DFT results

When electron carriers in tetragonal InPt₂Zr₂Sb (space group I-42d) is calculated with r2SCAN + spin-orbit coupling (remark: The undoped crystal's own electrons and holes change the coefficient by 10 μV/K or more up to 10¹⁸ per cm³ at 900 K, and the second set's often at heavier doping and lower temperature too. Those values hang on the gap, and on giving electrons and holes the same relaxation time. HSE06 gives these bands a gap of 1.16 eV), the 900 K Seebeck coefficient when doped to 1e+18 carriers per cubic centimeter is -419 μV K⁻¹, the 900 K Seebeck coefficient when doped to 1e+19 carriers per cubic centimeter is -522 μV K⁻¹, the 900 K Seebeck coefficient when doped to 1e+20 carriers per cubic centimeter is -332 μV K⁻¹ and the 900 K Seebeck coefficient when doped to 1e+21 carriers per cubic centimeter is -147 μV K⁻¹. When electrons in Y4C7 (space group P21/c) is calculated with r2SCAN + spin-orbit coupling (remark: The undoped crystal's own electrons and holes change the coefficient by 10 μV/K or more up to 10¹⁹ per cm³ at 900 K, and the second set's often at heavier doping and lower temperature too. Those values hang on the gap, and on giving electrons and holes the same relaxation time. r2SCAN usually makes a gap too narrow. HSE06 gives these bands a gap of 1.19 eV), the 900 K Seebeck coefficient when doped to 1e+18 carriers per cubic centimeter is -238 μV K⁻¹, the 900 K Seebeck coefficient when doped to 1e+19 carriers per cubic centimeter is -501 μV K⁻¹, the 900 K Seebeck coefficient when doped to 1e+20 carriers per cubic centimeter is -330 μV K⁻¹ and the 900 K Seebeck coefficient when doped to 1e+21 carriers per cubic centimeter is -142 μV K⁻¹. When electrons in Ag2MgSnS4 (space group I-4) is calculated with HSE06 + spin-orbit coupling, the 900 K Seebeck coefficient when doped to 1e+18 carriers per cubic centimeter is -450 μV K⁻¹, the 900 K Seebeck coefficient when doped to 1e+19 carriers per cubic centimeter is -258 μV K⁻¹ and the 900 K Seebeck coefficient when doped to 1e+20 carriers per cubic centimeter is -101 μV K⁻¹. We ran r2SCAN + spin-orbit coupling on electron carriers in cubic hafnium diphosphate (space group Pa-3) and found that its 900 K Seebeck coefficient when doped to 1e+18 carriers per cubic centimeter is -727 μV K⁻¹, its 900 K Seebeck coefficient when doped to 1e+19 carriers per cubic centimeter is -528 μV K⁻¹, its 900 K Seebeck coefficient when doped to 1e+20 carriers per cubic centimeter is -331 μV K⁻¹ and its 900 K Seebeck coefficient when doped to 1e+21 carriers per cubic centimeter is -139 μV K⁻¹. We ran HSE06 on holes in Dy2O2(SO4) (space group C2/c) and found that its 900 K Seebeck coefficient when doped to 1e+18 carriers per cubic centimeter is 846 μV K⁻¹, its 900 K Seebeck coefficient when doped to 1e+19 carriers per cubic centimeter is 648 μV K⁻¹, its 900 K Seebeck coefficient when doped to 1e+20 carriers per cubic centimeter is 449 μV K⁻¹ and its 900 K Seebeck coefficient when doped to 1e+21 carriers per cubic centimeter is 249 μV K⁻¹. When positive charge carriers (holes) in trigonal AlYbLiF₆ (space group P-31c) is calculated with r2SCAN + spin-orbit coupling (remark: The undoped crystal's own electrons and holes change the coefficient by 10 μV/K or more up to 10²¹ per cm³ at 300 K, up to 10²¹ at 600 K and up to 10²¹ at 900 K, and the second set's often at heavier doping and lower temperature too. Those values, of which some even have their sign reversed, hang on the overlap, and on giving electrons and holes the same relaxation time. r2SCAN can close a real gap; The holes are so heavy that they may hop rather than move in bands, which the calculation assumes), the 900 K Seebeck coefficient when doped to 1e+18 carriers per cubic centimeter is -60 μV K⁻¹, the 900 K Seebeck coefficient when doped to 1e+19 carriers per cubic centimeter is -60 μV K⁻¹, the 900 K Seebeck coefficient when doped to 1e+20 carriers per cubic centimeter is -61 μV K⁻¹ and the 900 K Seebeck coefficient when doped to 1e+21 carriers per cubic centimeter is -68 μV K⁻¹. When electron carriers in cubic Rh₃YC (space group Pm-3m) is calculated with HSE06 + spin-orbit coupling, the 900 K Seebeck coefficient when doped to 1e+18 carriers per cubic centimeter is -13 μV K⁻¹, the 900 K Seebeck coefficient when doped to 1e+19 carriers per cubic centimeter is -13 μV K⁻¹, the 900 K Seebeck coefficient when doped to 1e+20 carriers per cubic centimeter is -17 μV K⁻¹ and the 900 K Seebeck coefficient when doped to 1e+21 carriers per cubic centimeter is -37 μV K⁻¹. When positive charge carriers (holes) in PuBr3-type dysprosium(III) chloride is calculated with r2SCAN + spin-orbit coupling, the 900 K Seebeck coefficient when doped to 1e+18 carriers per cubic centimeter is 730 μV K⁻¹, the 900 K Seebeck coefficient when doped to 1e+19 carriers per cubic centimeter is 532 μV K⁻¹, the 900 K Seebeck coefficient when doped to 1e+20 carriers per cubic centimeter is 336 μV K⁻¹ and the 900 K Seebeck coefficient when doped to 1e+21 carriers per cubic centimeter is 157 μV K⁻¹. When positive charge carriers (holes) in triclinic SnTi₄O₁₀ (space group P-1) is calculated with r2SCAN + spin-orbit coupling, the 900 K Seebeck coefficient when doped to 1e+18 carriers per cubic centimeter is 714 μV K⁻¹, the 900 K Seebeck coefficient when doped to 1e+19 carriers per cubic centimeter is 516 μV K⁻¹, the 900 K Seebeck coefficient when doped to 1e+20 carriers per cubic centimeter is 319 μV K⁻¹ and the 900 K Seebeck coefficient when doped to 1e+21 carriers per cubic centimeter is 138 μV K⁻¹. We ran HSE06 + spin-orbit coupling on positive charge carriers (holes) in monoclinic hydrated lime (space group C2/c) and found that its 900 K Seebeck coefficient when doped to 1e+18 carriers per cubic centimeter is 841 μV K⁻¹, its 900 K Seebeck coefficient when doped to 1e+19 carriers per cubic centimeter is 642 μV K⁻¹, its 900 K Seebeck coefficient when doped to 1e+20 carriers per cubic centimeter is 444 μV K⁻¹ and its 900 K Seebeck coefficient when doped to 1e+21 carriers per cubic centimeter is 251 μV K⁻¹. When electron carriers in orthorhombic lead(IV) oxide (space group Pnma) is calculated with r2SCAN + spin-orbit coupling (remark: The undoped crystal's own electrons and holes change the coefficient by 10 μV/K or more up to 10¹⁹ per cm³ at 300 K, up to 10¹⁹ at 600 K and up to 10²⁰ at 900 K, and the second set's often at heavier doping and lower temperature too. Those values hang on the overlap, and on giving electrons and holes the same relaxation time. r2SCAN can close a real gap), the 900 K Seebeck coefficient when doped to 1e+18 carriers per cubic centimeter is -59 μV K⁻¹, the 900 K Seebeck coefficient when doped to 1e+19 carriers per cubic centimeter is -60 μV K⁻¹ and the 900 K Seebeck coefficient when doped to 1e+20 carriers per cubic centimeter is -61 μV K⁻¹. When electron carriers in orthorhombic BiBa₂SbS₅ (space group Cmc2₁) is calculated with r2SCAN + spin-orbit coupling (remark: The undoped crystal's own electrons and holes change the coefficient by 10 μV/K or more up to 10¹⁹ per cm³ at 300 K, up to 10²⁰ at 600 K and up to 10²⁰ at 900 K, and the second set's often at heavier doping and lower temperature too. Those values, of which some even have their sign reversed, hang on the gap, and on giving electrons and holes the same relaxation time. r2SCAN can close a real gap. HSE06 gives these bands a gap of 0.22 eV), the 900 K Seebeck coefficient when doped to 1e+18 carriers per cubic centimeter is 26 μV K⁻¹, the 900 K Seebeck coefficient when doped to 1e+20 carriers per cubic centimeter is -39 μV K⁻¹ and the 900 K Seebeck coefficient when doped to 1e+21 carriers per cubic centimeter is -76 μV K⁻¹. We ran HSE06 + spin-orbit coupling on positive charge carriers (holes) in orthorhombic GeB₃ (space group Imma) and found that its 900 K Seebeck coefficient when doped to 1e+18 carriers per cubic centimeter is 767 μV K⁻¹, its 900 K Seebeck coefficient when doped to 1e+19 carriers per cubic centimeter is 569 μV K⁻¹, its 900 K Seebeck coefficient when doped to 1e+20 carriers per cubic centimeter is 371 μV K⁻¹ and its 900 K Seebeck coefficient when doped to 1e+21 carriers per cubic centimeter is 180 μV K⁻¹. When holes in Ag2TeSe2S (space group Cc) is calculated with r2SCAN + spin-orbit coupling (remark: The undoped crystal's own electrons and holes change the coefficient by 10 μV/K or more up to 10¹⁸ per cm³ at 600 K and up to 10¹⁹ at 900 K, and the second set's often at heavier doping and lower temperature too. Those values hang on the gap, and on giving electrons and holes the same relaxation time. r2SCAN usually makes a gap too narrow. HSE06 gives these bands a gap of 1.24 eV), the 900 K Seebeck coefficient when doped to 1e+18 carriers per cubic centimeter is 123 μV K⁻¹, the 900 K Seebeck coefficient when doped to 1e+19 carriers per cubic centimeter is 450 μV K⁻¹, the 900 K Seebeck coefficient when doped to 1e+20 carriers per cubic centimeter is 311 μV K⁻¹ and the 900 K Seebeck coefficient when doped to 1e+21 carriers per cubic centimeter is 134 μV K⁻¹. We ran HSE06 + spin-orbit coupling on positive charge carriers (holes) in monoclinic Mg₂Ba₂As₃ (space group C2/m) and found that its 900 K Seebeck coefficient when doped to 1e+18 carriers per cubic centimeter is 303 μV K⁻¹, its 900 K Seebeck coefficient when doped to 1e+19 carriers per cubic centimeter is 410 μV K⁻¹, its 900 K Seebeck coefficient when doped to 1e+20 carriers per cubic centimeter is 220 μV K⁻¹ and its 900 K Seebeck coefficient when doped to 1e+21 carriers per cubic centimeter is 35 μV K⁻¹. We ran HSE06 + spin-orbit coupling on positive charge carriers (holes) in tetragonal ordered Mg₀.₇₅Zn₀.₂₅O (space group P4/mmm) and found that its 900 K Seebeck coefficient when doped to 1e+18 carriers per cubic centimeter is 702 μV K⁻¹, its 900 K Seebeck coefficient when doped to 1e+19 carriers per cubic centimeter is 504 μV K⁻¹, its 900 K Seebeck coefficient when doped to 1e+20 carriers per cubic centimeter is 305 μV K⁻¹ and its 900 K Seebeck coefficient when doped to 1e+21 carriers per cubic centimeter is 115 μV K⁻¹. We ran HSE06 + spin-orbit coupling on electron carriers in tetragonal BWO (space group P4₂/mnm) and found that its 900 K Seebeck coefficient when doped to 1e+18 carriers per cubic centimeter is -639 μV K⁻¹, its 900 K Seebeck coefficient when doped to 1e+19 carriers per cubic centimeter is -442 μV K⁻¹, its 900 K Seebeck coefficient when doped to 1e+20 carriers per cubic centimeter is -251 μV K⁻¹ and its 900 K Seebeck coefficient when doped to 1e+21 carriers per cubic centimeter is -105 μV K⁻¹. When electron carriers in orthorhombic ThSrBr₆ (space group Pmma) is calculated with r2SCAN + spin-orbit coupling (remark: The electrons are so heavy that they may hop rather than move in bands, which the calculation assumes), the 900 K Seebeck coefficient when doped to 1e+18 carriers per cubic centimeter is -804 μV K⁻¹, the 900 K Seebeck coefficient when doped to 1e+19 carriers per cubic centimeter is -606 μV K⁻¹, the 900 K Seebeck coefficient when doped to 1e+20 carriers per cubic centimeter is -407 μV K⁻¹ and the 900 K Seebeck coefficient when doped to 1e+21 carriers per cubic centimeter is -208 μV K⁻¹. When electron carriers in rhombohedral sodium hexahydroxostannate(IV) (space group R-3) is calculated with r2SCAN + spin-orbit coupling, the 900 K Seebeck coefficient when doped to 1e+18 carriers per cubic centimeter is -535 μV K⁻¹, the 900 K Seebeck coefficient when doped to 1e+19 carriers per cubic centimeter is -339 μV K⁻¹ and the 900 K Seebeck coefficient when doped to 1e+20 carriers per cubic centimeter is -157 μV K⁻¹. We ran HSE06 + spin-orbit coupling on electrons in ZnInGaTe4 (space group I-4) and found that its 900 K Seebeck coefficient when doped to 1e+18 carriers per cubic centimeter is -618 μV K⁻¹, its 900 K Seebeck coefficient when doped to 1e+19 carriers per cubic centimeter is -421 μV K⁻¹, its 900 K Seebeck coefficient when doped to 1e+20 carriers per cubic centimeter is -235 μV K⁻¹ and its 900 K Seebeck coefficient when doped to 1e+21 carriers per cubic centimeter is -101 μV K⁻¹. When electron carriers in monoclinic C₄H₁₀CaN₂O₁₀ (space group C2/c) is calculated with HSE06 + spin-orbit coupling (remark: The electrons are so heavy that they may hop rather than move in bands, which the calculation assumes), the 900 K Seebeck coefficient when doped to 1e+18 carriers per cubic centimeter is -778 μV K⁻¹, the 900 K Seebeck coefficient when doped to 1e+19 carriers per cubic centimeter is -579 μV K⁻¹, the 900 K Seebeck coefficient when doped to 1e+20 carriers per cubic centimeter is -380 μV K⁻¹ and the 900 K Seebeck coefficient when doped to 1e+21 carriers per cubic centimeter is -180 μV K⁻¹. We ran r2SCAN + spin-orbit coupling on holes in Ag3SbS4 (space group Pmn21) (remark: The undoped crystal's own electrons and holes change the coefficient by 10 μV/K or more up to 10¹⁸ per cm³ at 600 K and up to 10¹⁹ at 900 K, and the second set's often at heavier doping and lower temperature too. Those values, of which some even have their sign reversed, hang on the gap, and on giving electrons and holes the same relaxation time. r2SCAN usually makes a gap too narrow. HSE06 gives these bands a gap of 1.20 eV) and found that its 900 K Seebeck coefficient when doped to 1e+18 carriers per cubic centimeter is -198 μV K⁻¹, its 900 K Seebeck coefficient when doped to 1e+19 carriers per cubic centimeter is 276 μV K⁻¹, its 900 K Seebeck coefficient when doped to 1e+20 carriers per cubic centimeter is 345 μV K⁻¹ and its 900 K Seebeck coefficient when doped to 1e+21 carriers per cubic centimeter is 172 μV K⁻¹. When electron carriers in fluorite-type radium difluoride is calculated with HSE06 + spin-orbit coupling, the 900 K Seebeck coefficient when doped to 1e+18 carriers per cubic centimeter is -526 μV K⁻¹, the 900 K Seebeck coefficient when doped to 1e+19 carriers per cubic centimeter is -330 μV K⁻¹ and the 900 K Seebeck coefficient when doped to 1e+20 carriers per cubic centimeter is -149 μV K⁻¹. We ran HSE06 + spin-orbit coupling on electron carriers in triclinic ScPSe₂S₂ (space group P-1) and found that its 900 K Seebeck coefficient when doped to 1e+18 carriers per cubic centimeter is -660 μV K⁻¹, its 900 K Seebeck coefficient when doped to 1e+19 carriers per cubic centimeter is -462 μV K⁻¹, its 900 K Seebeck coefficient when doped to 1e+20 carriers per cubic centimeter is -266 μV K⁻¹ and its 900 K Seebeck coefficient when doped to 1e+21 carriers per cubic centimeter is -89 μV K⁻¹. We ran HSE06 + spin-orbit coupling on electrons in AgCu2PS4 (space group Pmn21) and found that its 900 K Seebeck coefficient when doped to 1e+18 carriers per cubic centimeter is -660 μV K⁻¹, its 900 K Seebeck coefficient when doped to 1e+19 carriers per cubic centimeter is -464 μV K⁻¹, its 900 K Seebeck coefficient when doped to 1e+20 carriers per cubic centimeter is -285 μV K⁻¹ and its 900 K Seebeck coefficient when doped to 1e+21 carriers per cubic centimeter is -136 μV K⁻¹. When positive charge carriers (holes) in triclinic SrH₄P₂O₆ (space group P-1) is calculated with HSE06 + spin-orbit coupling (remark: The holes are so heavy that they may hop rather than move in bands, which the calculation assumes), the 900 K Seebeck coefficient when doped to 1e+18 carriers per cubic centimeter is 857 μV K⁻¹, the 900 K Seebeck coefficient when doped to 1e+19 carriers per cubic centimeter is 659 μV K⁻¹, the 900 K Seebeck coefficient when doped to 1e+20 carriers per cubic centimeter is 460 μV K⁻¹ and the 900 K Seebeck coefficient when doped to 1e+21 carriers per cubic centimeter is 262 μV K⁻¹. We ran r2SCAN + spin-orbit coupling on electron carriers in rhombohedral Cr₂PbTl₂O₈ (space group R-3m) and found that its 900 K Seebeck coefficient when doped to 1e+18 carriers per cubic centimeter is -714 μV K⁻¹, its 900 K Seebeck coefficient when doped to 1e+19 carriers per cubic centimeter is -516 μV K⁻¹, its 900 K Seebeck coefficient when doped to 1e+20 carriers per cubic centimeter is -319 μV K⁻¹ and its 900 K Seebeck coefficient when doped to 1e+21 carriers per cubic centimeter is -138 μV K⁻¹. We ran r2SCAN + spin-orbit coupling on electron carriers in zincblende magnesium sulphide and found that its 900 K Seebeck coefficient when doped to 1e+18 carriers per cubic centimeter is -570 μV K⁻¹, its 900 K Seebeck coefficient when doped to 1e+19 carriers per cubic centimeter is -377 μV K⁻¹, its 900 K Seebeck coefficient when doped to 1e+20 carriers per cubic centimeter is -214 μV K⁻¹ and its 900 K Seebeck coefficient when doped to 1e+21 carriers per cubic centimeter is -87 μV K⁻¹. When electron carriers in B1 lead(II) telluride is calculated with r2SCAN + spin-orbit coupling (remark: The undoped crystal's own electrons and holes change the coefficient by 10 μV/K or more up to 10¹⁸ per cm³ at 300 K, up to 10¹⁹ at 600 K and up to 10¹⁹ at 900 K, and the second set's often at heavier doping and lower temperature too. Those values hang on the gap, and on giving electrons and holes the same relaxation time. r2SCAN usually makes a gap too narrow. HSE06 gives these bands a gap of 0.20 eV), the 900 K Seebeck coefficient when doped to 1e+18 carriers per cubic centimeter is -9 μV K⁻¹, the 900 K Seebeck coefficient when doped to 1e+19 carriers per cubic centimeter is -70 μV K⁻¹ and the 900 K Seebeck coefficient when doped to 1e+20 carriers per cubic centimeter is -128 μV K⁻¹. When positive charge carriers (holes) in monoclinic InScS₃ (space group P2₁/m) is calculated with r2SCAN + spin-orbit coupling, the 900 K Seebeck coefficient when doped to 1e+18 carriers per cubic centimeter is 676 μV K⁻¹, the 900 K Seebeck coefficient when doped to 1e+19 carriers per cubic centimeter is 478 μV K⁻¹, the 900 K Seebeck coefficient when doped to 1e+20 carriers per cubic centimeter is 285 μV K⁻¹ and the 900 K Seebeck coefficient when doped to 1e+21 carriers per cubic centimeter is 127 μV K⁻¹. We ran HSE06 + spin-orbit coupling on positive charge carriers (holes) in orthorhombic calcium magnesium silicide (space group Pnma) and found that its 900 K Seebeck coefficient when doped to 1e+18 carriers per cubic centimeter is -19 μV K⁻¹, its 900 K Seebeck coefficient when doped to 1e+19 carriers per cubic centimeter is 68 μV K⁻¹, its 900 K Seebeck coefficient when doped to 1e+20 carriers per cubic centimeter is 194 μV K⁻¹ and its 900 K Seebeck coefficient when doped to 1e+21 carriers per cubic centimeter is 95 μV K⁻¹. We ran HSE06 + spin-orbit coupling on positive charge carriers (holes) in monoclinic InSeS (space group P2₁/c) and found that its 900 K Seebeck coefficient when doped to 1e+18 carriers per cubic centimeter is 730 μV K⁻¹, its 900 K Seebeck coefficient when doped to 1e+19 carriers per cubic centimeter is 532 μV K⁻¹, its 900 K Seebeck coefficient when doped to 1e+20 carriers per cubic centimeter is 336 μV K⁻¹ and its 900 K Seebeck coefficient when doped to 1e+21 carriers per cubic centimeter is 158 μV K⁻¹.